formula & space group & method & unit cell volume (33 atoms) [Å³] \\
\hline
Ni$_{8}$SnP$_{24}$ & Pm$\bar{3}$ & DFT (r2SCAN) & 484.1 \\